| crystal | space group | theory | ΔHf [eV per atom] |
|---|---|---|---|
| tetragonal CsRbSe | P42/mmc, no. 131 | PET-OMat-S (machine-learned potential) | -1.06 |